First-principles data

With DFT-LDA, we obtain for Mn₄Fe₂GeSi (P4̄m2, tetragonal) (external pressure of 16 GPa) (remark: doubtful) a density of states within about 0.2 eV of the Fermi level of 0.392 states/eV per atom, a spin polarisation near the Fermi level of 71.69 % and a largest spin moment on one atom of 2.680 μB.
Calculations on Rh₃PtGa₂ (P3̄m1, trigonal) (fixed Rh₃NiGa₂ cell) with MN15-L yield a density of states within about 0.2 eV of the Fermi level of 0.462 states/eV per atom.
With DFT (PBEsol), we obtain for Pd2Te (P63/mmc) a density of states within about 0.2 eV of the Fermi level of 0.571 states/eV per atom.
Calculations on B19 MoPt (applied [010]–[001] shear of +2.4%) with vdW-DF3-opt2 yield a density of states within about 0.2 eV of the Fermi level of 0.749 states/eV per atom, a mean Fermi velocity of 3.695 10⁵ m/s, an energy relative to the unstrained cell of 3.633 meV/atom and a shear stress of 3.175 GPa.